{"formula": "Al2ZnCuBe2", "sg": "Pm, No. 6", "xc": "DFT (PBE)", "cell volume V [Å³]": 164.1, "number of atoms in the cell": 12}
{"formula": "ScLa2N3", "sg": "P-3m1, No. 164", "xc": "r2SCAN meta-GGA", "unit cell volume [Å³]": 96.54, "number of formula units Z": 1}
{"formula": "InSc7N8", "sg": "I4/mmm, No. 139", "xc": "DFT (PBEsol)", "volume of the conventional unit cell (32 atoms) [Å³]": 362.5}
{"formula": "half-Heusler hafnium nickel tin", "sg": "F-43m, No. 216", "xc": "r2SCAN meta-GGA", "unit cell volume [Å³]": 223.7, "number of formula units Z": 4, "volume per atom [Å³]": 18.64}